First-principles data

1. CuPt-ordered AlGaAs2 (R3m, No. 160), As-on-Ga antisite: r²SCAN with HSE06 band edges no. of unpaired e⁻ (charge +2) 0.00, no. of unpaired e⁻ (charge +1) 1, no. of unpaired e⁻ (charge 0) 0.00
2. MoWSe4 (P-6m2, No. 187), Se vacancy, site 2g at 0 0 0.37: r²SCAN+rVV10 with HSE06 band edges no. of unpaired e⁻ (charge 0) 0.00, no. of unpaired e⁻ (charge -1) 1
3. NaBa3TaO6 (R-3c), Ta on Na's site: r²SCAN with HSE06 band edges (remark: further charges may be stable) no. of unpaired e⁻ (charge +4) 0.00, no. of unpaired e⁻ (charge +3) 1, no. of unpaired e⁻ (charge +2) 2, no. of unpaired e⁻ (charge 0) 2
4. Ga4SiO8 (C2/m, No. 12), N substituting for O, site 4i at 0.35 0 0.54: r²SCAN with HSE06 band edges no. of unpaired e⁻ (charge 0) 1, no. of unpaired e⁻ (charge -1) 0.00